{"formula": "CaMgS₂", "sg": "R-3m", "xc": "r2SCAN", "unit cell volume (hexagonal axes, Z = 3) [Å³]": 243.0}
{"formula": "O3-RhNaO₂", "sg": "R-3m", "xc": "PET-MAD-S 1.6 (machine-learned potential)", "volume of the unit cell (hexagonal axes) [Å³]": 127.4, "number of atoms in the cell": 12}
{"formula": "Cd₅ZnS₂Te₄", "sg": "P3m1", "xc": "HSE06", "unit cell volume (12 atoms) [Å³]": 369.8}
{"formula": "B4 MgSe", "xc": "PET-OMat-S+D3(BJ) (machine-learned potential)", "cell volume V (Z = 2) [Å³]": 103.5, "volume per atom [Å³]": 25.87}
{"formula": "LuI₂Br", "sg": "C2/m", "xc": "r²SCAN+rVV10", "volume of the unit cell [Å³]": 620.5, "number of formula units Z": 4, "volume per atom [Å³]": 38.78}
{"formula": "Ga₆YAs₇", "sg": "R3m", "xc": "HSE06", "unit-cell volume (hexagonal axes, 42 atoms) [Å³]": 1017}
{"formula": "HoSmTl₂S₄", "sg": "P2/m", "xc": "r²SCAN+rVV10", "unit cell volume [Å³]": 208.9, "number of formula units Z": 1, "volume per atom [Å³]": 26.11}
{"formula": "Al₂Ga₂N₃P", "sg": "Cmm2", "xc": "PBEsol", "volume of the unit cell (Z = 2) [Å³]": 207.4}